Compound  Symmetry  Theory  Result
lithium scandium silicide (LiScSi)  F-43m  r2SCAN+rVV10  cell volume (Z = 4) 245.0 Å³
PbTe2  Pa-3  PET-OMat-S (machine-learned potential)  unit cell volume 472.3 Å³; number of atoms in the cell 12
intermetallic WCoSn  F-43m  DFT-r2SCAN  unit cell volume 201.5 Å³; number of atoms in the cell 12; volume per atom 16.79 Å³
intermetallic NbPd  P4/nmm  DFT (LDA)  volume of the unit cell 63.34 Å³; number of formula units Z 2
intermetallic TaW5Mo2  Pm  MACE-MPA-0 (machine-learned potential)  volume of the unit cell (Z = 1) 129.7 Å³
chromium molybdenum nitride (CrMoN2)  P63/mmc  DFT-r2SCAN  unit cell volume (Z = 2) 76.16 Å³
zinc-blende SiGe  F-43m  GFN1-xTB (tight binding)  cell volume V 185.1 Å³; number of formula units Z 4; volume per atom 23.14 Å³
CdCl2-type CdBr2  -  r2SCAN+D4  unit cell volume (hexagonal axes, 9 atoms) 264.0 Å³